DFT results

Formula  Symmetry  Method  Plasma frequency [eV]  Rms Fermi velocity [×10⁵ m/s]  Resistivity times mean free path [×10⁻¹⁶ Ω m²]  Lowest plasma frequency [eV]  Highest plasma frequency [eV]  Resistivity times mean free path along best axis [×10⁻¹⁶ Ω m²]
Au6MgGe  #139  r²SCAN  6.32  9.43  12.2  5.60  6.65  11.5
SnPd4Zr  #65  r²SCAN  4.87  6.06  13.2  3.99  5.66  9.70
Cu2MgGe  #63  r²SCAN  5.64  7.39  12.3  5.25  6.25  10.9
Al2Ir2Y  #129  r²SCAN  4.12  5.36  16.0  3.67  4.33  14.0
manganese aluminum (MnAl)  #51  r²SCAN  2.85  3.11  20.9  2.69  2.95  19.5
Zn2Ca  #191  r²SCAN  6.44  7.26  9.35  6.29  6.52  8.82
InPt2IrBa8  #10  r²SCAN  1.60  2.79  55.8  1.37  1.82  42.5
SnScBa  #129  r²SCAN  0.89  2.49  171  0.34  1.06  120
Ba2Pt9Ga16  Immm  r²SCAN  4.18  5.82  17.8  2.58  6.15  8.92
AuRhNi2Sc4  #166  r²SCAN  5.47  5.62  9.70  5.33  5.53  9.50
NbMnTe4  #10  r2SCAN+rVV10  2.49  4.20  35.9  2.08  2.71  30.8
AuHf2  #139  r²SCAN  3.80  6.37  22.2  3.21  4.06  19.3
Zn5V  #65  r²SCAN  3.51  4.59  20.2  2.99  4.18  14.6
MgPt9Zn2  P4/mmm  r²SCAN  5.82  4.54  7.54  5.42  6.01  7.10
NiPdSn  P21/m  r²SCAN  4.25  5.00  15.7  3.63  5.20  11.8
Pd7InGa2  I4/mmm  r²SCAN  4.52  7.48  19.9  4.18  4.68  19.8